Calculated properties

BaSr2LaO4 (space group Cm) by AM05 (remark: doubtful: it includes the strain energy of another functional's geometry) => enthalpy of mixing ΔH_mix from the C2/m end members Ba3LaO4 and Sr3LaO4 0.858 meV/atom